Calculated properties

monoclinic ordered In0.25Ga0.25Al0.5P0.5Sb0.5 (#3), biaxial ε_∥ = +2.4%, (001) plane / DFT-HSE06 / cell length a 6.030 angstrom / unit-cell edge length b 6.077 angstrom / c-axis length 5.774 angstrom / ρ_calc 4.269 g/cm^3 / ⟨d_NN⟩ 2.519 angstrom / minimum distance from In to its nearest neighbors 2.599 angstrom